Simulation summary

the Si(111)–VSi2 interface, with Pt segregation was studied in r2SCAN with HSE06 band edges (remark: this method failed its lab check), where its Schottky barrier height for electrons equals 0.61 eV and its Schottky barrier height for holes equals 0.51 eV.
Within r2SCAN+rVV10, Co(BC4N4)2·2H2O (space group C2) is found to have a conduction-band density-of-states effective mass of 15 mₑ, an effective conduction band density of states (300 K) of 1.4e+21 cm⁻³, an energy separation to the next conduction band of the same spin of 0.00 eV, an energy separation to the opposite-spin conduction band minimum of 1.93 eV, a DOS effective mass m*_DOS (holes) of 16 mₑ and a 300 K effective density of valence-band states N_V of 1.6e+21 cm⁻³.
Within r2SCAN + SOC, holes in AuGeP (space group C2) (remark: The undoped crystal's own electrons and holes change the coefficient by 10 μV/K or more up to 10¹⁸ per cm³ at 600 K and up to 10¹⁹ at 900 K, and the second set's often at heavier doping and lower temperature too. Those values hang on the gap, and on giving electrons and holes the same relaxation time. r2SCAN usually makes a gap too narrow. HSE06 gives these bands a gap of 0.57 eV) is found to have a maximum PF/τ at room temperature with a Seebeck coefficient of at least 100 μV/K in magnitude of 18 ×10¹⁰ W/(m K² s).
Within r2SCAN+U, Li4MoNiO6 (space group C2) is found to have a shortest Mo–O distance of 1.92 Å, a shortest Ni–O distance of 2.05 Å and a shortest Li–O distance of 2.06 Å.